Simulation summary

formula  symmetry  method  result
Bi2Pt3Zn3  Pmm2, #25  PBEsol  unit cell volume (Z = 1) 145.1 Å³
Tl3TaTe4  I-43m  LDA  unit cell volume 529.0 Å³; number of formula units Z 2; volume per atom 33.06 Å³